{"formula": "K2PdSe2", "sg": "Immm, No. 71", "case": "electron transport", "xc": "r2SCAN+SOC", "remark": "The undoped crystal's own electrons and holes change the coefficient by 10 μV/K or more up to 10¹⁸ per cm³ at 900 K, and the second set's often at heavier doping and lower temperature too. Those values hang on the gap, and on giving electrons and holes the same relaxation time. r2SCAN usually makes a gap too narrow. HSE06 gives these bands a gap of 1.62 eV", "thermoelectric power at 300 K and a carrier density of 1e+18 cm⁻³ [μV K⁻¹]": -610, "thermoelectric power at 300 K and a carrier density of 1e+19 cm⁻³ [μV K⁻¹]": -412, "thermoelectric power at 300 K and a carrier density of 1e+20 cm⁻³ [μV K⁻¹]": -217, "thermoelectric power at 300 K and a carrier density of 1e+21 cm⁻³ [μV K⁻¹]": -51}